Computed values

Crystal	Space group	Method	Result
Zn3S2Cl2	Pmmm	r2SCAN	unit cell volume 325.6 Å³; number of atoms in the cell 14
Pb2Sn2TeSSe2	Pm	PBEsol	unit-cell volume 225.2 Å³; number of formula units Z 1; volume per atom 28.15 Å³
Ga3As2Sb	Cm	PET-OMAD-S (machine-learned potential)	unit cell volume (24 atoms) 590.2 Å³; volume per atom 24.59 Å³
lanthanum aluminum selenide (La₂Al₂Se)	No. 12	PBEsol	cell volume V 258.0 Å³; number of formula units Z 2